At the r2SCAN level, monoclinic Ba$_2$Al$_3$Si$_2$ (C2/m) shows an absorptive part of the interband relative permittivity at 3 eV of 17 and an absorptive part of the interband relative permittivity at 5 eV of 6.3. At the r²SCAN+U shifted to the HSE06 gap level, orthorhombic ordered Cd$_{0.5}$Zn$_{0.5}$CoF$_4$ (Cmmm) shows a direct absorption onset at α = 1 μm⁻¹ of 5.85 eV, a calculated offset of the absorption onset above the band gap of 1.69 eV, a direct absorption onset at α = 10 μm⁻¹ of 6.88 eV, a direct contribution to the absorption coefficient at 589 nm of 0.00 per μm and an ideal solar conversion efficiency of a 0.5 micron thick PV cell without phonon-assisted absorption of 0.0 %. At the r2SCAN level, monoclinic RhF$_2$ (P2$_1$/c) shows a largest atom-resolved magnetic moment of 0.71 μB, a saturation magnetization of 0.00 T and an energy change from FM to the most stable non-FM ordering of -9 meV per magnetic atom. According to HSE06, monoclinic Cd$_3$Hg$_3$Se$_2$Te$_4$ (Cm) has a unit cell dimension a of 16.82 Å, a length of lattice vector b of 4.545 Å, a c lattice constant of 10.83 Å, a density of 6.695 g/cm^3, a mean NN distance of 2.744 Å and a conventional unit-cell parameter β of 105.6 degrees. At the r²SCAN+SOC level, hexagonal Ca$_3$ZnAl$_3$Ge$_2$ (P$\bar{6}$2m) shows an electronic density of states near the Fermi level (within about 0.2 eV) of 0.307 states/eV per atom. At the N12 level, rhombohedral Mo$_3$Co$_3$Cu (R3m) (at 12 GPa) shows a net magnetization of 0.21 Bohr magnetons per atom. At the r²SCAN+U+rVV10 level, monoclinic KTlFeBr$_5$ (C2/c) shows an energy above the ground-state hull of 77 meV/atom, a density of 4.25 g/cm^3 and a ΔH$_f$ (incl. SOC) of -0.997 eV atom⁻¹. According to r²SCAN+rVV10, K2TlRuCl6 (P-1) has a modulus of the Ru atomic spin moment with SO coupling of 0.70 μB. According to r²SCAN+U, rhombohedral La$_2$MgNiO$_6$ (R$\bar{3}$) has a frequency ω of the strongest infrared-active mode of 627 cm-1, an intensity of the strongest IR band of 1681 km/mol, a summed IR intensity ΣI_IR of 7716 km/mol and a wavenumber of the highest-lying longitudinal polar phonon of 699 cm-1. According to r²SCAN+U, orthorhombic Sr$_3$Ni$_2$O$_5$ (Immm) (at 300 K) has a single-grain lattice thermal conductivity κ$_l$ (a axis, 100 nm grain) of 4.4 W/mK, a lattice thermal conductivity along the b axis within a single 100 nm grain of 6.8 W/mK and a lattice thermal conductivity κ$_L$ of an individual 100 nm crystallite along the c axis of 3.1 W/mK. According to MACE-MPA-0 (machine-learned potential), trigonal BaRhTeO$_6$(11$\bar{2}$0) (P312) (5.2 Å film) has a surface energy γ of 0.87 J m-2. According to r2SCAN, tetragonal VCo$_4$Ni$_{15}$ (P4/mmm) has a net magnetization of 0.00 Bohr magnetons per atom. According to r²SCAN+U, monoclinic Ca$_3$LaMn$_4$O$_{12}$ (Pm) has a modulus of rigidity of 89.9 GPa, a Young's modulus E of 232 GPa, a Poisson's coefficient ν of 0.29, a density of 5.15 g/cm^3, a bulk modulus B of 183 GPa and a universal anisotropic index of 0.18. According to r2SCAN, the (110) surface of YZn12 (I4/mmm) (ending in half a plane of Zn over 2 Zn and YZn2) has a work function φ of 4.28 eV. According to r²SCAN+rVV10, rhombohedral MoS$_2$ has a phonon free energy F$_{ph}$(50 K) of 55 meV/atom, a phonon free energy F$_{ph}$(100 K) of 54 meV/atom, a phonon free energy F$_{ph}$(200 K) of 45 meV/atom, a phonon free energy F$_{ph}$(298 K) of 27 meV/atom, a phonon free energy F$_{ph}$(600 K) of -64 meV/atom and a phonon free energy F$_{ph}$(1000 K) of -243 meV/atom. At the HSE06 level, chalcopyrite MgSiAs$_2$ (-3% biaxial strain in the (001) plane) shows a lowest ω$_{opt}$(Γ) (< 0 if imaginary) of 77.54 cm-1. According to r2SCAN, orthorhombic Sr$_2$Rh$_5$As$_4$ (Fmmm) has an absorptive part of the interband relative permittivity at 0.5 eV of 78, an absorptive part of the interband relative permittivity at 0.75 eV of 43, an absorptive part of the interband relative permittivity at 1 eV of 30, an absorptive part of the interband relative permittivity at 1.25 eV of 19, an absorptive part of the interband relative permittivity at 1.5 eV of 13 and an absorptive part of the interband relative permittivity at 2 eV of 14. According to r2SCAN, tetragonal Ni$_8$Ru (I4/mmm) has a ⟨q$_{Bader}$⟩(Ni) of 0.01 e and a ⟨q$_{Bader}$⟩(Ru) of -0.05 e. At the HSE06 with spin–orbit coupling level, conduction-band electrons in hexagonal RhB (P6$_3$/mmc) shows a Seebeck coefficient at 300 K and a carrier concentration of 1e+18 cm⁻³ of 0 uV/K, a Seebeck coefficient at 300 K and a carrier concentration of 1e+19 cm⁻³ of 0 uV/K, a Seebeck coefficient at 300 K and a carrier concentration of 1e+20 cm⁻³ of 0 uV/K and a Seebeck coefficient at 300 K and a carrier concentration of 1e+21 cm⁻³ of 0 uV/K. At the r²SCAN+rVV10 level, the (911) surface of Pd8Au7In3 (Cmmm) shows a surface energy γ of 1.47 J m-2. According to r2SCAN, amorphous Si$_{0.51}$Mg$_{0.22}$Y$_{0.16}$Sc$_{0.11}$O$_{1.645}$ (remark: a learned potential made the glass) has a formation energy of -3.147 eV atom⁻¹. According to r²SCAN with HSE06 band edges, In on S's site in CuAu-ordered CuInS2 (P-4m2) (in the growth that favours it most) has a ΔE$_f$(q = +1) with the Fermi energy at the VBM of 1.15 eV, a ΔE$_f$(q = 0) with the Fermi energy at the VBM of 2.04 eV and a ΔE$_f$(q = -1) with the Fermi energy at the VBM of 3.29 eV. According to PBEsol, monoclinic ordered TaZr$_{0.5}$Ti$_{0.5}$Si$_2$ (Pm) has an electronic density of states near the Fermi level (within about 0.2 eV) of 0.477 states/eV per atom. At the r²SCAN+rVV10 level, monoclinic Al$_2$Te$_3$ (C2/m) (no spin) shows a cell volume per atom of 32.9 Å^3/atom.